First-principles data

We ran r2SCAN on Sc2AsTe in P63/mmc and found that its S11 + S12 at 0 K is 7.10 1/TPa, its elastic compliance constant s13 at T = 0 K is -2.66 1/TPa and its elastic compliance constant s33 at T = 0 K is 9.24 1/TPa.
We ran r2SCAN+rVV10 on InGaSb2 in I-42d and found that its S11 + S12 at 0 K is 13.3 1/TPa, its elastic compliance constant s13 at T = 0 K is -6.67 1/TPa and its elastic compliance constant s33 at T = 0 K is 20.3 1/TPa.
When gamma-boron is calculated with r2SCAN, the elastic compliance constant s11 at T = 0 K is 1.64 1/TPa, the elastic compliance constant s22 at T = 0 K is 1.89 1/TPa, the elastic compliance constant s33 at T = 0 K is 2.27 1/TPa, the elastic compliance constant s12 at T = 0 K is -0.20 1/TPa, the elastic compliance constant s13 at T = 0 K is -0.09 1/TPa and the elastic compliance constant s23 at T = 0 K is -0.30 1/TPa.
We ran r2SCAN on La2MoO6 in I41/acd and found that its S11 + S12 at 0 K is 6.30 1/TPa, its elastic compliance constant s13 at T = 0 K is -2.50 1/TPa and its elastic compliance constant s33 at T = 0 K is 7.31 1/TPa.
When yttrium scandate in Pnma, orthorhombic is calculated with r2SCAN, the elastic compliance constant s11 at T = 0 K is 3.80 1/TPa, the elastic compliance constant s22 at T = 0 K is 5.93 1/TPa, the elastic compliance constant s33 at T = 0 K is 4.35 1/TPa, the elastic compliance constant s12 at T = 0 K is -1.54 1/TPa, the elastic compliance constant s13 at T = 0 K is -0.98 1/TPa and the elastic compliance constant s23 at T = 0 K is -1.61 1/TPa.